DFT results

| Crystal | Symmetry | Functional | Remark | Result |
|---|---|---|---|---|
| Hf2ZrTaN4 | P2/m | r²SCAN | - | C46 66.3 GPa |
| Tl₂GeSe₃ | P1̄, No. 2 | r²SCAN+rVV10 | - | C11 46.5 GPa; C12 9.0 GPa; C13 11.5 GPa; C22 37.6 GPa; C23 16.0 GPa; C33 46.5 GPa |
| MgPt₂AuO₆ | Cmmm, No. 65 | r²SCAN | - | C11 300 GPa; C12 126 GPa; C13 143 GPa; C22 306 GPa; C23 159 GPa; C33 292 GPa |
| SmCuGa₃ | I4mm, No. 107 | r²SCAN | - | C11 150 GPa; C12 46.1 GPa; C13 78.5 GPa; C33 138 GPa; C44 57.8 GPa; C66 58.0 GPa |
| D019 Co₃Pt | P6₃/mmc, No. 194 | r²SCAN | - | C11 353 GPa; C12 184 GPa; C13 142 GPa; C33 425 GPa; C44 93.1 GPa |
| La₃SbAsO | P2₁/m, No. 11 | r²SCAN+rVV10 | - | C11 90.1 GPa; C12 51.6 GPa; C13 25.6 GPa; C22 118 GPa; C23 22.1 GPa; C33 104 GPa |
| Hf₈Rh₃Ag | P4/mmm, No. 123 | r²SCAN | - | C11 222 GPa; C12 110 GPa; C13 115 GPa; C33 188 GPa; C44 76.5 GPa; C66 65.9 GPa |
| BaCuZn₄ | C2/m, No. 12 | r²SCAN | - | C11 80.3 GPa; C12 33.6 GPa; C13 37.1 GPa; C22 53.7 GPa; C23 38.1 GPa; C33 94.0 GPa |
| La₄SnTe₂Se | P2/m, No. 10 | r²SCAN+rVV10 | - | C44 50.9 GPa; C55 50.5 GPa; C66 34.9 GPa; C15 -24.1 GPa; C25 22.8 GPa; C35 0.0 GPa |
| CrNi₃P₄ | Pm, No. 6 | r²SCAN | - | C46 8.4 GPa |
| Sc4BiSb2Te | P2/m | r²SCAN+rVV10 | - | C11 124 GPa; C12 37.1 GPa; C13 49.8 GPa; C22 124 GPa; C23 50.6 GPa; C33 110 GPa |
| NbVCo₂Ge₂ | Pm, No. 6 | r²SCAN | - | C11 331 GPa; C12 122 GPa; C13 126 GPa; C22 332 GPa; C23 125 GPa; C33 329 GPa |
| VSbF₁₀ | P1̄, No. 2 | r²SCAN+rVV10 | - | C11 44.7 GPa; C12 11.7 GPa; C13 3.6 GPa; C22 26.9 GPa; C23 6.4 GPa; C33 27.0 GPa |
| FeNi₅Al₆ | Cmmm, No. 65 | r²SCAN | - | C44 137 GPa; C55 137 GPa; C66 55.5 GPa |
| Ba₂PtGa | P2₁/m, No. 11 | r²SCAN | - | C46 -0.6 GPa |
| Zr₃Au₄Ga₂ | C2/m, No. 12 | r²SCAN | - | C46 -14.3 GPa |
| Co₂Fe₃Sb(PO₄)₆ | P1, No. 1 | r²SCAN+U | - | C24 -6.7 GPa; C25 -1.3 GPa; C26 -16.3 GPa; C34 -7.1 GPa; C35 -12.8 GPa; C36 -6.8 GPa |
| Co2Sn3S3 | R-3 | r²SCAN | - | C11 185 GPa; C12 49.5 GPa; C13 60.3 GPa; C33 183 GPa; C44 75.7 GPa; C14 12.8 GPa |
| In₂Ga₃Bi | C2/m, No. 12 | r²SCAN | elastically unstable | C46 -1.3 GPa |
| Sr2YAlS5 | Cmc21 | r²SCAN | - | C44 24.0 GPa; C55 38.6 GPa; C66 33.6 GPa |
| SrMnP₂O₇ | P2₁/c, No. 14 | r²SCAN+U | - | C46 6.6 GPa |
| SrPd | Pnma, No. 62 | r²SCAN | - | C44 28.2 GPa; C55 20.0 GPa; C66 23.5 GPa |
| Y₂Ge₂O₇ | C2/m, No. 12 | r²SCAN | - | C46 21.7 GPa |
| BaCoGa₂ | Cmcm, No. 63 | r²SCAN | - | C44 19.6 GPa; C55 39.0 GPa; C66 16.7 GPa |
| LaY₂Mg₃Ir₂Pd | Amm2, No. 38 | r²SCAN | - | C44 30.4 GPa; C55 44.5 GPa; C66 40.7 GPa |
| ordered Hf₀.₂₅Ti₀.₇₅Si | Pm, No. 6 | r²SCAN | - | C44 152 GPa; C55 101 GPa; C66 95.2 GPa; C15 -3.6 GPa; C25 2.2 GPa; C35 -4.8 GPa |
| Sc₅PS₄ | Immm, No. 71 | r²SCAN | - | C44 44.1 GPa; C55 104 GPa; C66 44.7 GPa |
| CaMnTi(PO₄)₃ | Cc, No. 9 | r²SCAN+U | - | C44 61.2 GPa; C55 20.6 GPa; C66 37.0 GPa; C15 8.4 GPa; C25 1.6 GPa; C35 3.9 GPa |
| Pd₄SnSb₁₂ | Im3̄, No. 204 | r²SCAN+rVV10 | - | C11 132 GPa; C12 57.7 GPa; C44 19.7 GPa |
| BaAg₂GeTe₃Se | P1, No. 1 | r²SCAN+rVV10 | - | C24 -4.5 GPa; C25 4.0 GPa; C26 -4.8 GPa; C34 -7.3 GPa; C35 8.9 GPa; C36 -1.5 GPa |
| Sc₈P₃Te₄Se | R3̄m, No. 166 | r²SCAN | - | C11 151 GPa; C12 39.4 GPa; C13 51.6 GPa; C33 142 GPa; C44 62.6 GPa; C14 -15.9 GPa |
| V4Ge2C | Pbam | r²SCAN | - | C11 347 GPa; C12 136 GPa; C13 164 GPa; C22 334 GPa; C23 82.5 GPa; C33 266 GPa |